With PBEsol, we obtain for Ag₂Al₂STe₃ (P1) (P1 site ordering, fraction of unlike pairs = 50%) a configurational energy (C2 ordering taken as zero) of 0.000 meV per atom.